DFT results

Task: estimate the phonons at Γ and the response to a field (r2SCAN) result for tetragonal AgGaSnSe4 (silver gallium tin selenide) (I-4).
Answer: DC dielectric constant specified in the AMSET settings 10.4 and effective phonon energy for polar optical scattering 21 meV

Q: What does phonons at Γ and the response to a field (r2SCAN) give for OsSi2 (Cmce) (temperature: 900, bands: hse06, carriers: electrons, doping: 19)?
A: The DC dielectric constant specified in the AMSET settings is 30.2 and the effective phonon energy for polar optical scattering is 50 meV.

Q: What does phonons at Γ and the response to a field (r2SCAN) give for tetragonal Cu2HgTiTe4 (copper mercury titanium telluride) (P-42m) (temperature: 600, bands: hse06, carriers: holes, doping: 19)?
A: The DC dielectric constant specified in the AMSET settings is 10.7 and the effective phonon energy for polar optical scattering is 11 meV.

Task: estimate the phonons at Γ and the response to a field (r2SCAN) result for ZnInAsS (R3m).
Answer: DC dielectric constant specified in the AMSET settings 12.7 and effective phonon energy for polar optical scattering 32 meV

Task: estimate the phonons at Γ and the response to a field (r2SCAN) result for monoclinic Cu2ZnIn2S5 (copper zinc indium sulfide) (Cm).
Answer: DC dielectric constant specified in the AMSET settings 11.2 and effective phonon energy for polar optical scattering 34 meV

Task: estimate the phonons at Γ and the response to a field (r2SCAN+U) result for tetragonal Cu2ZnO4 (copper zinc oxide) (I41/amd).
Answer: DC dielectric constant specified in the AMSET settings 10.8 and effective phonon energy for polar optical scattering 48 meV

Q: What does phonons at Γ and the response to a field (r2SCAN) give for cubic Ti-Fe-Ir-Al compound TiFeIrAl (F-43m) (temperature: 300, bands: hse06, carriers: electrons, doping: 19)?
A: The DC dielectric constant specified in the AMSET settings is 44.7 and the effective phonon energy for polar optical scattering is 44 meV.